According to HSE06, the Al_Hf–La_Hf pair in HfZrO4 (Pc) (ordered alloy structure) (remark: the host may rearrange around Al_Hf–La_Hf(+2); shallow levels aren't counted) has a most positive stable charge state of 2 e. According to HSE06, the Ge_Ga–S_O pair in monoclinic Ga2O3 (remark: Ge_Ga–S_O(+5) may not be converged; the host may rearrange around Ge_Ga–S_O(+5); shallow levels aren't counted) has a most positive stable charge state of 5 e. According to HSE06, the C_Ga–Mn_Ga pair in wurtzite GaN (remark: shallow levels aren't counted) has a most positive stable charge state of 3 e and a q_min (most negative stable charge) of 0 e. According to HSE06, the Mg_Si–K_i pair in alpha-quartz SiO2 (P3221) (remark: the host may rearrange around Mg_Si–K_i(+1); Mg_Si–K_i(+1) may not be converged; shallow levels aren't counted) has a most positive stable charge state of 1 e.